Computed values

| Crystal | Space group | Functional | Result |
|---|---|---|---|
| In₂AlAs₃ | No. 20 | DFT-r2SCAN | volume of the unit cell 634.0 Å³; number of formula units Z 4; volume per atom 26.42 Å³ |
| ZrMo2CN2 | I4mm | PET-MAD-S 1.6 (machine-learned potential) | volume of the unit cell 134.6 Å³; number of formula units Z 2 |
| HfTaC₂ | No. 166 | DFT-PBE | volume of the unit cell (hexagonal axes) 142.2 Å³; number of formula units Z 3 |
| Zn₅S₃Te₂ | No. 5 | PET-OMat-S+D3(BJ) (machine-learned potential) | volume of the unit cell 452.0 Å³; number of formula units Z 2 |
| Ti₂RuNiBi₂ | No. 122 | DFT-r2SCAN | volume of the unit cell (Z = 4) 464.8 Å³; volume per atom 19.37 Å³ |
| LiPd | No. 187 | DFT-PBEsol | volume of the unit cell 26.96 Å³; number of atoms in the cell 2 |
| KMgBi | No. 129 | WC | volume of the unit cell 198.8 Å³; number of formula units Z 2 |
| Cd₄S₂SeTe | No. 115 | revTPSS | volume of the unit cell (8 atoms) 230.1 Å³; volume per atom 28.77 Å³ |